compound  space group  case  functional  remark  result  observed
orthorhombic SrSn(010) deposited on hexagonal AlN(10-10)  -  -  r2SCAN+rVV10 with HSE06 band edges  this method failed a lab check: a barrier's change between two metals on one substrate  n-type Schottky barrier height 2.51 eV; p-type Schottky barrier height 3.13 eV  -
orthorhombic CoZn5  Cmmm  -  DFT-r2SCAN  -  E_form 0.00 eV per atom  -
orthorhombic Sc7Cu2Te2  Imm2  -  DFT-r2SCAN  metallic, and in good metals electrons carry most of the heat  bulk modulus divided by modulus of rigidity 1.85; longitudinal acoustic velocity 5.17 km s⁻¹; transverse acoustic velocity 2.90 km s⁻¹; average sound velocity 3.22 km s⁻¹; Debye characteristic temperature 342 K; minimum lattice thermal conductivity 0.77 W/m·K  -
alpha-LaS2  -  holes  r2SCAN with spin–orbit coupling  The undoped crystal's own electrons and holes change the coefficient by 10 μV/K or more up to 10¹⁸ per cm³ at 900 K, and the second set's often at heavier doping and lower temperature too. Those values hang on the gap, and on giving electrons and holes the same relaxation time. r2SCAN usually makes a gap too narrow. HSE06 gives these bands a gap of 1.33 eV  maximum power factor per unit relaxation time (PF/τ) at 300 K 20 ×10¹⁰ W/(m K² s); maximum power factor per unit relaxation time (PF/τ) at 600 K 39 ×10¹⁰ W/(m K² s); maximum power factor per unit relaxation time (PF/τ) at 900 K 53 ×10¹⁰ W/(m K² s)  -
orthorhombic Cs2Rb6Te3Se  Fmm2  -  N12  -  conduction-band effective mass 0.32 m₀  -
orthorhombic Ca2GaRhO5  Cmc21  -  DFT-r2SCAN  -  Ca RMS displacement per axis at 0 K 0.047 Å; Ga RMS displacement per axis at 0 K 0.037 Å; Rh RMS displacement per axis at 0 K 0.030 Å; O RMS displacement per axis at 0 K 0.054 Å  -
orthorhombic C10H11Cl4GaN2  Cmc21  -  r2SCAN+rVV10 shifted to the HSE06 gap  -  lowest photon energy with direct absorption coefficient α_dir ≥ 1 μm⁻¹ 4.69 eV; calculated absorption onset energy minus bandgap 0.07 eV; lowest photon energy with direct absorption coefficient α_dir ≥ 10 μm⁻¹ 4.79 eV; absorption coefficient at 589 nm from direct transitions 0.00 per μm; ideal solar cell efficiency for a 0.5 μm thick absorber with direct absorption only 0.0 %  -
monoclinic SrCuCrS3  P21/m  -  r2SCAN+rVV10  -  maximum local spin moment 2.885 μB  -
cubic Fr2LiEuBr6  Fm-3m  -  r2SCAN+rVV10  -  distance to the convex hull 0.0 meV/atom; theoretical density 5.26 g/cm3; ΔEf with SOC -1.943 eV per atom  -
tetragonal Zn3BeS4  I-42m  -  DFT-r2SCAN  -  high-frequency dielectric constant 5.33; ε_ionic 2.98; refractive index n 2.31; n_max − n_min 0.007; below-gap reflectance 0.156; electronic part of the polarisability (αel) 20.5 Å³ per formula unit  -
monoclinic Li2YPuTe4  P2/m  -  r2SCAN+rVV10  -  Li–Te nearest-neighbor distance 3.03 Å; Y–Te nearest-neighbor distance 3.08 Å; Pu–Te nearest-neighbor distance 3.12 Å  -
trigonal NbWMn4  P-3m1  -  DFT-PBEsol  doubtful: the average over energy may be far from the value at the Fermi level itself, and can even change the other way  near-Fermi-level density of states (DOS, window half-width ≈ 0.4 eV) 1.369 states/eV per atom  -
monoclinic VBO3  P21/m  -  r2SCAN+U  -  B–O nearest-neighbor distance 1.36 Å; V–O nearest-neighbor distance 1.97 Å  -
monoclinic Sc6CAs2(011) slab  P21/c  -  DFT-r2SCAN  -  electron work function 3.50 eV  -
monoclinic Cd3(AsO4)2  P21/c  In replacing Cd (InCd), site 4e at 0.05 0.12 0.16  r2SCAN with HSE06 band edges  -  transition level ε(1+/0) measured down from the CBM 0.04 eV  -
monoclinic C17H16ClCuN3O2  P21  -  r2SCAN+rVV10  -  calculated direct gap Eg^dir 1.54 eV  -
K6OCl4  R-3c  -  r2SCAN+rVV10  -  K 3p electron count per atom (filled states) 6.0; normalized first moment of the occupied K 3p projected density of states about the VBM -13.80 eV; O 2p electron count per atom (filled states) 5.4; normalized first moment of the occupied O 2p projected density of states about the VBM -0.08 eV; Cl 3p electron count per atom (filled states) 5.8; normalized first moment of the occupied Cl 3p projected density of states about the VBM -3.79 eV  -
orthorhombic SrYAuTe2S  Cmcm  -  r2SCAN+rVV10  -  calculated direct gap Eg^dir 1.03 eV; calculated band-gap energy (incl. SOC) 0.92 eV  -
rhombohedral NaAgCl6  R-3  -  rev-vdW-DF2  -  conduction-band effective mass 2.65 m₀  -
monoclinic Y2Ni2Cu3(100) slab  C2/m  8.8 Å film  DFT-r2SCAN  -  surface energy per unit area 1.17 J m-2  -
monoclinic Bi2Se3  C2/m  -  HSE06 with spin–orbit coupling  -  intrinsic carrier concentration ni at T = 300 K 2.1e+14 per cm³; intrinsic carrier concentration ni at T = 600 K 1.8e+17 per cm³; intrinsic carrier concentration ni at T = 900 K 2.4e+18 per cm³  -
luzonite-type InGa3P4  -  -  r2SCANh, of the electrons alone, at long wavelengths  -  n_max − n_min 0.000; refractive index n 3.002  -
MnNiPdO6  P312  -  DFT-PBEsol  doubtful: it includes the strain energy of another functional's geometry  mixing energy relative to MnPd2O6 and MnNi2O6 in the P-31m structure 6.897 meV/atom  -
orthorhombic Sr2NpO4  Pbam  -  DFT-r2SCAN  -  Nv at 300 K 4.2e+20 per cm³; spacing between the uppermost valence band and the next one of like spin 0.00 eV; magnitude of the VBM offset between spin channels 2.38 eV  -
Co2PtAl3  P2/m  -  DFT-HSE06  -  V/N 12.3 Å³/atom  -
hexagonal CsLuO2  P63/mmc  -  DFT-PBEsol  without LO-TO splitting  highest phonon wavenumber at q = 0 (without LO–TO splitting) 474 cm⁻¹  -
orthorhombic CaMg2S3(010) slab  Immm  5.4 Å film  HSE06+BSE  -  Eb^exc of the direct-exciton ground state 0.961 eV; lowest optically allowed excitonic transition energy 3.200 eV  -
CaZn3O4  Amm2  -  DFT-r2SCAN  -  maximum clamped-ion Pockels coefficient 1.34 pm/V  -
KC6O3NH2Cl2  P-1  -  r2SCAN+rVV10 shifted to the HSE06 gap  -  calculated absorption onset energy minus bandgap 0.00 eV; lowest photon energy with direct absorption coefficient α_dir ≥ 10 μm⁻¹ 2.37 eV; absorption coefficient at 589 nm from direct transitions 0.00 per μm; ideal solar cell efficiency for a 0.5 μm thick absorber with direct absorption only 15.7 %  -
corundum (Al2O3)  -  -  optB86b-vdW  -  elastic modulus C33 466 GPa; elastic modulus C44 141 GPa; elastic modulus C66 156 GPa  C33 = 497 GPa (sapphire, 293 K), C44 = 147.4 GPa (α), C66 = 167.2 GPa (trigonal (rhombohedral), single crystal)
tetragonal ScRuRh2B  P4/mmm  -  DFT-r2SCAN  -  Sc 3d projected DOS at the Fermi level (states/eV per Sc atom) 0.089; Ru 4d projected DOS at the Fermi level (states/eV per Ru atom) 0.86; Rh 4d projected DOS at the Fermi level (states/eV per Rh atom) 0.54; B 2p projected DOS at the Fermi level (states/eV per B atom) 0.032  -
cubic In3AlP4  P-43m  Mn replacing In (MnIn)  r2SCAN with HSE06 band edges  -  ZPL energy for electron capture by the 0 charge state 1.40 eV  -